First-principles data

[BLYP] tetrapotassium hexaniobate (K4Nb6O17) [Pna21, orthorhombic] (remark: the highest polar mode's): transverse optical phonon frequency at the Γ point = 870 1/cm
[B3LYP] zirconium trisulfide (ZrS3) [P21/m, monoclinic] (remark: it relaxed far from the starting structure; the highest polar mode's): transverse optical phonon frequency at the Γ point = 535 1/cm
[vdW-DF-cx] nantokite (cuprous chloride): transverse optical phonon frequency at the Γ point = 162 1/cm; vs measured: zone-centre TO phonon 172 cm⁻¹ (zincblende, probably at 40 K, Raman)
[HSEsol] rutile manganese difluoride (remark: the highest polar mode's): transverse optical phonon frequency at the Γ point = 363 1/cm